First-principles data

- orthorhombic W₂Mo (1 1 7) (space group Fmmm): r2SCAN surface energy 3.6 J/m²
- tetragonal KBS₂O₈ (space group P4/ncc): r2SCAN rms displacement at 298 K (K, c) 0.118 Å, rms displacement at 298 K (K, perpendicular to c) 0.146 Å, rms displacement at 298 K (B, c) 0.084 Å, rms displacement at 298 K (B, perpendicular to c) 0.107 Å, rms displacement at 298 K (S, c) 0.094 Å, rms displacement at 298 K (S, perpendicular to c) 0.097 Å
- anosovite-type Ta₃N₅, substitutional ruthenium on the tantalum site, at (0, 0.13, 0.56), Wyckoff 8f, μi from equilibrium with the crystal's decomposition phases: r²SCAN with HSE06 band edges formation energy with Fermi level in mid gap 4.33 eV
- tetragonal Sc₄Rh₅Al (space group P4/mmm): r2SCAN wavelength (dip in reflectance) 420 nm, reflectance (dip in reflectance) 30 %
- monoclinic Sn₂WO₅ (space group P2₁/c): r²SCAN and r²SCAN+rVV10 static dielectric constant 23
- K(O2)4 (space group P1): r2SCAN mean electron effective mass 7.80 electron masses
- trigonal TiMo₃Se₂Te₆ (space group P3m1), lattice parameters set to ZrMo₃Se₂Te₆ values: LDA density of states within about 0.4 eV of the Fermi level 0.269 states/eV per atom
- monoclinic Zn₂Ge₂AsP₃ (space group C2): r2SCAN mean Bader basin volume (Zn) 14.8 Å³, mean Bader basin volume (Ge) 17.2 Å³, mean Bader basin volume (As) 26.4 Å³, mean Bader basin volume (P) 24.6 Å³
- cubic Dy₂Ru₂O₇ (space group Fd3̄m): r2SCAN shear modulus 97.7 GPa, Young's modulus 254 GPa, Poisson ratio 0.30, density 8.15 g/cm³, hydrostatic bulk modulus 213 GPa, universal anisotropy index 0.00
- monoclinic TiVTe₄ (space group C2/m): r²SCAN+rVV10 quadrupole coupling size (V) 4.17 MHz, highest NQR line (V) 0.838 MHz
- tetragonal MgCdTe₂ (space group P4̄m2), (001) biaxial strain, ε = -1.2%: PBEsol+D3 energy relative to the unstrained cell 0.914 meV/atom, mean in-plane stress, positive in tension -0.442 GPa
- triclinic Y₆IrI₁₀ (0 1 1) (space group P1̄), terminated by I over I (out of YI), I, Y (out of YI), Y and Y, from the bulk band edges: r²SCAN+rVV10 surface ionization energy 4.1 eV
- monoclinic Ba₃NiZn₃ (space group C2/m): r2SCAN electrons per atom (filled shells, Ba 5p) 6.0, band centre from the Fermi level (filled shells, Ba 5p) -14.19 eV, electrons per atom (filled shells, Ni 3d) 9.2, band centre from the Fermi level (filled shells, Ni 3d) -1.44 eV, electrons per atom (filled shells, Zn 3d) 10, band centre from the Fermi level (filled shells, Zn 3d) -7.32 eV
- CaSnWO6 (space group P312): LDA lowest optical phonon at the zone centre (negative if imaginary) 56.16 cm⁻¹
- HfMnGa (space group I4mm): r2SCAN volume 15 Å³ per atom
- tetragonal Pb₄CdS₃Se₂ (space group I4mm), (110) biaxial strain, ε = +2.25%: r2SCAN lowest optical phonon at the zone centre (negative if imaginary) -66.78 cm⁻¹